ZnRbI3 [C2/m, no. 12] | DFT-PBEsol | vt (polycrystal): 0.991 km/s | Debye temperature (elastic): 95.71 K
Ag5MgLa6 [Immm, no. 71] | DFT (r2SCAN) (remark: metallic, and in good metals electrons carry most of the heat) | bulk-to-shear modulus ratio: 3.02 | P-wave velocity VP: 3.26 km/s | transverse acoustic velocity: 1.56 km/s | vm: 1.76 km/s | ΘD: 172 K | κ_min: 0.38 W m-1 K-1
C16H12Br2CuN4 [P-1, no. 2] | hybrid DFT (HSE06) | highest Cu on-site moment magnitude within atom-centered spheres: 0.72 μB
B20 RuSi, [110] axis strained uniaxially by -0.5% | DFT (r2SCAN) | lowest zone-center optical phonon frequency (negative if imaginary): 166.2 cm⁻¹